Ta6MoW3 (Amm2)
functional: r²SCAN+D3(BJ)
cell volume (20 atoms): 335.7 Å³